## monoclinic HfZrO$_4$ (001) [ferroelectric hafnia (100)]/bixbyite Lu$_2$O$_3$ (100)
r²SCAN+rVV10 results
work of separation per unit area: 2.08 J/m2
shortest interfacial contact distance: 2.08 Å
dipole potential step across the interface: 0.166 eV

## hexagonal MgB$_2$ (10$\bar{1}$1)/hexagonal MoP (10$\bar{1}$1)
r²SCAN+rVV10 results
work of separation per unit area: 2.91 J/m2
shortest interfacial contact distance: 2.14 Å
junction contact potential: -0.78 eV

## hexagonal tantalum disilicide (10-10)/tetragonal copper zinc germanium sulfide (110) stack
r²SCAN+rVV10 results
remark: this method failed a lab check: work of separation
work of separation per unit area: 1.86 J/m2

## hexagonal Nb$_4$AlC$_3$ (0001)/tetragonal PaAs$_2$ (001)
r²SCAN+rVV10 results
work of separation per unit area: 3.35 J/m2
shortest interfacial contact distance: 2.64 Å
junction contact potential: -0.10 eV

## tetragonal BaSrTi$_2$O$_6$ (100) [perovskite (110)]/tetragonal CdZnTe$_2$ (100) [zincblende (110)]
r²SCAN+rVV10 results
work of separation per unit area: 0.64 J/m2
shortest interfacial contact distance: 1.95 Å
dipole potential step across the interface: -0.96 eV

## Fm-3m ScSb(100) on P63/mmc RhTe(10-10)
r²SCAN+rVV10 results
work of separation per unit area: 0.47 J/m2
shortest interfacial contact distance: 2.69 Å
junction contact potential: -0.50 eV

## P63/mmc V2AlC(0001) on Fm-3m Al(111)
r²SCAN+rVV10 results
work of separation per unit area: 5.00 J/m2
shortest interfacial contact distance: 2.69 Å
junction contact potential: 0.91 eV

## trigonal Co$_2$AlSi$_2$ (0001)/cubic CaO (100), coincidence cell 2
r²SCAN+rVV10 results
remark: this method failed a lab check: work of separation
work of separation per unit area: 1.18 J/m2

## orthorhombic NiSi (001)/rhombohedral Ni$_3$Se$_2$ (01$\bar{1}$2)
r²SCAN+rVV10 results
work of separation per unit area: 2.27 J/m2
shortest interfacial contact distance: 2.21 Å
junction contact potential: -0.28 eV

## fcc Cu (100)/yellow TlI (010)
r²SCAN+rVV10 results
remark: this method failed a lab check: work of separation
work of separation per unit area: 0.810 J/m2

## cubic GaAs (110)/orthorhombic SrZrO$_3$ (001)
r²SCAN+rVV10 results
work of separation per unit area: 1.29 J/m2
shortest interfacial contact distance: 1.91 Å
dipole potential step across the interface: 1.89 eV

## Fm-3m TaC(100) on Pm-3m TmIn3(100)
r²SCAN+rVV10 results
work of separation per unit area: 2.34 J/m2
shortest interfacial contact distance: 2.43 Å
junction contact potential: 0.06 eV

## tetragonal AgInSe$_2$ (110)/cubic Cs$_2$TeCl$_6$ (110)
r²SCAN+rVV10 results
work of separation per unit area: 0.276 J/m2
shortest interfacial contact distance: 2.47 Å
dipole potential step across the interface: 0.863 eV

## Ibam V6Si5(110) on P63/mmc Zr(0001)
r²SCAN+rVV10 results
work of separation per unit area: 4.06 J/m2
shortest interfacial contact distance: 2.56 Å
junction contact potential: 0.623 eV

## fcc Cu (100)/orthorhombic MgTe$_2$O$_5$ (001)
r²SCAN+rVV10 results
remark: this method failed a lab check: work of separation
work of separation per unit area: 0.504 J/m2

## cubic ZnSe (100)/cubic MgS (100)
r²SCAN+rVV10 results
work of separation per unit area: 0.425 J/m2
shortest interfacial contact distance: 2.44 Å
dipole potential step across the interface: 0.874 eV

## high-temperature BaSiO$_3$ (001)/NaCl-type LiI (110)
r²SCAN+rVV10 results
work of separation per unit area: 0.634 J/m2
shortest interfacial contact distance: 1.80 Å
dipole potential step across the interface: -1.66 eV

## CoAl (110)/Si-terminated Mo$_5$Si$_3$ (110) (W5Si3 type) interface
r²SCAN+rVV10 results
interface separation energy: 3.56 J/m2
work of adhesion (capped at twice the metal surface energy): 3.56 J/m2
angle of contact: 71 deg
interface distance d$_{int}$: 1.71 Å

## C2/m As2Te3(001) on P21/c La2SiO5(10-1)
r²SCAN+rVV10 results
work of separation per unit area: 0.35 J/m2
shortest interfacial contact distance: 1.96 Å
dipole potential step across the interface: 0.52 eV

## face-centered cubic Pt (100)/tetragonal SnF$_4$ (001)
r²SCAN+rVV10 results
remark: this method failed a lab check: work of separation
work of separation per unit area: 0.362 J/m2

## cubic LaRu$_2$ (100)/B1 LiF (100)
r²SCAN+rVV10 results
remark: this method failed a lab check: work of separation
work of separation per unit area: 0.580 J/m2

## monoclinic CuAl (001)/tetragonal Pt$_2$Si (100)
r²SCAN+rVV10 results
work of separation per unit area: 3.01 J/m2
shortest interfacial contact distance: 2.41 Å
junction contact potential: -1.39 eV

## I4/mcm Mo5Ge3(100) on P4/nmm InBi(001)
r²SCAN+rVV10 results
work of separation per unit area: 1.49 J/m2
shortest interfacial contact distance: 2.82 Å
junction contact potential: -0.29 eV

## K (110)/Li$_2$O (110) (antifluorite type) interface
r²SCAN+rVV10 results
remark: this method failed a lab check: a work of adhesion's change between two substrates
interface separation energy: 0.34 J/m2
work of adhesion (capped at twice the metal surface energy): 0.26 J/m2
angle of contact: 0 deg